Calculated properties

formula & method & remark & result \\
\hline
Ca2Ge(001) (Pnma) on an Ag2BaSnSe4(001) (I222) substrate & r²SCAN+rVV10 & - & separation work 1.25 J/m^2; shortest interatomic distance across the interface 2.50 Å; interface dipole (ID) -1.91 eV \\
hexagonal Ta$_{2}$AlC(0001)/fcc Cu(111) interface, fit 4 & r²SCAN+rVV10 & - & separation work 4.48 J/m^2; shortest interatomic distance across the interface 2.52 Å; junction contact potential 0.126 eV \\
tetragonal K$_{2}$HgO$_{2}$(001)/rhombohedral Sr$_{3}$P$_{2}$O$_{8}$(0001) interface & r²SCAN+rVV10 & - & separation work 0.668 J/m^2; shortest interatomic distance across the interface 2.48 Å; interface dipole (ID) -0.936 eV \\
orthorhombic PtO$_{2}$(110)/monoclinic Ag$_{2}$SiS$_{3}$(001) interface & r²SCAN+rVV10 & - & separation work 0.94 J/m^2; shortest interatomic distance across the interface 2.21 Å; interface dipole (ID) 1.39 eV \\
body-centered tetragonal In(101)/WC-type MoP(10$\bar{1}$1) interface, fit 2 & r²SCAN+rVV10 & - & separation work 2.35 J/m^2; shortest interatomic distance across the interface 2.78 Å; junction contact potential -0.427 eV \\
trigonal SnS$_{2}$(0001)/hexagonal GaN(0001)A interface & r²SCAN+rVV10 & - & separation work 1.26 J/m^2; shortest interatomic distance across the interface 1.66 Å; interface dipole (ID) 0.42 eV \\
tetragonal Zr$_{3}$Ge(110)/trigonal Si$_{3}$N$_{4}$(10$\bar{1}$0) interface & r²SCAN+rVV10 & this method failed a lab check: work of separation & separation work 4.06 J/m^2 \\
monoclinic ZrS$_{3}$(001)/tetragonal LiOH(001) interface & r²SCAN+rVV10 & - & separation work 0.242 J/m^2; shortest interatomic distance across the interface 2.67 Å; interface dipole (ID) 0.301 eV \\
Fm-3m Rb2Se(111) on P-6m2 GaSe(0001) & r²SCAN+rVV10 & - & separation work 0.18 J/m^2; shortest interatomic distance across the interface 3.43 Å; interface dipole (ID) -0.84 eV \\
trigonal MgCl$_{2}$(0001)/orthorhombic Rb$_{2}$ZnCl$_{4}$(001) interface & r²SCAN+rVV10 & - & separation work 0.169 J/m^2; shortest interatomic distance across the interface 3.30 Å; interface dipole (ID) 0.103 eV \\
orthorhombic Nb$_{5}$B$_{6}$(010)/cuprite Cu$_{2}$O(111) interface & r²SCAN+rVV10 & this method failed a lab check: work of separation & separation work 3.99 J/m^2 \\
cubic TaIr$_{3}$(100)/fcc Au(100) interface & r²SCAN+rVV10 & - & separation work 4.15 J/m^2; shortest interatomic distance across the interface 2.70 Å; junction contact potential 0.00170 eV \\